Computed values

According to r2SCAN, Li3RuC4 (Immm) has a cell volume V of 167.5 Å³ and a number of atoms in the cell of 16.

At the PET-OMat-S (machine-learned potential) level, B2 Co1 Fe1 (#38) shows a cell volume V (8 atoms) of 62.85 Å³ and a volume per atom of 7.857 Å³.

According to PBEsol, Mg5TeSe4 (Immm) has a cell volume V of 427.0 Å³ and a number of formula units Z of 2.

At the PBEsol level, Nb1 O10 Ta1 V2 (#6) shows a cell volume V of 180.8 Å³, a number of formula units Z of 1 and a volume per atom of 12.92 Å³.

According to r2SCAN+rVV10, Bi2 Rh1 Y6 (#189) has a cell volume V (9 atoms) of 251.5 Å³.

According to LDA, In2 S2 Se1 (#109) has a cell volume V (Z = 4) of 580.5 Å³.

According to r2SCAN, Ca1 Cd2 Mg2 (#127) has a cell volume V (Z = 2) of 244.3 Å³.

According to r2SCAN+rVV10, Am1 Cl6 K2 (#14) has a cell volume V (18 atoms) of 529.4 Å³.

At the PET-OMAD-S (machine-learned potential) level, CdHgTe2 (P-4m2) shows a cell volume V of 137.8 Å³ and a number of formula units Z of 1.

According to r2SCAN, Ga1 Hf4 Si3 (#25) has a cell volume V of 138.0 Å³ and a number of atoms in the cell of 8.

According to PBEsol, Ag2 Ge1 La2 Mg2 Si3 (#5) has a cell volume V of 400.8 Å³, a number of formula units Z of 2 and a volume per atom of 20.04 Å³.

According to MACE-MPA-0 (machine-learned potential), Au2 In2 Se3 Te1 (#5) has a cell volume V (16 atoms) of 476.1 Å³.

According to r2SCAN, Co2Pt8ZnCd (I4/mmm) has a cell volume V of 353.4 Å³, a number of formula units Z of 2 and a volume per atom of 14.72 Å³.

According to r2SCAN, As3 Ca2 Zn2 (#12) has a cell volume V (Z = 4) of 607.6 Å³.

At the EAM (force field) level, Au (Fm-3m) shows a cell volume V of 71.63 Å³, a number of atoms in the cell of 4 and a volume per atom of 17.91 Å³.

At the PET-OMat-S (machine-learned potential) level, Cu2 Ti3 (#139) shows a cell volume V (Z = 2) of 149.3 Å³.

At the PET-MAD-S 1.6 (machine-learned potential) level, wurtzite MgTe (P63mc) shows a cell volume V of 135.3 Å³ and a number of formula units Z of 2.

At the r2SCAN level, Be1 Li1 N1 (#14) shows a cell volume V (Z = 4) of 98.52 Å³ and a volume per atom of 8.210 Å³.

According to r2SCAN, As1 C4 Ti6 (#194) has a cell volume V (22 atoms) of 266.6 Å³ and a volume per atom of 12.12 Å³.

At the r2SCAN level, Ga3 Mg2 Mo1 (#63) shows a cell volume V of 418.8 Å³ and a number of atoms in the cell of 24.

At the vdW-DF2 level, Ca1 O1 shows a cell volume V of 116.0 Å³, a number of atoms in the cell of 8 and a volume per atom of 14.50 Å³.

At the PBEsol level, Br1 I3 Rb2 Sn1 (#71) shows a cell volume V of 636.7 Å³ and a number of atoms in the cell of 14.

At the r2SCAN+SOC level, Pt3 Rh1 Zn4 (#123) shows a cell volume V (8 atoms) of 110.7 Å³.

According to r2SCAN, Al5 As2 N1 Sb2 (#160) has a cell volume V (hexagonal axes, 30 atoms) of 681.8 Å³.

According to PBE, B2 Cr3 O8 (#166) has a cell volume V (hexagonal axes, 39 atoms) of 326.0 Å³ and a volume per atom of 8.360 Å³.

At the RPBE level, Ga1 P1 shows a cell volume V of 174.5 Å³, a number of atoms in the cell of 8 and a volume per atom of 21.81 Å³.

According to PET-MAD-S 1.6 (machine-learned potential), F1 La1 S1 (#187) has a cell volume V (3 atoms) of 59.49 Å³.

At the PBEsol level, Co1 Ga2 Zr6 (#189) shows a cell volume V (Z = 1) of 172.7 Å³.

At the r2SCAN+rVV10 level, Al1 Ga2 Na11 Ni4 (#115) shows a cell volume V (Z = 2) of 986.0 Å³.

According to HSE06, fergusonite YTaO4 (#15) has a cell volume V (24 atoms) of 293.2 Å³ and a volume per atom of 12.22 Å³.

At the r2SCAN+rVV10 level, C26H20N2O4S4 (#2) shows a cell volume V (56 atoms) of 580.7 Å³.

At the r2SCAN level, MgAlCH (#156) shows a cell volume V (Z = 1) of 45.52 Å³.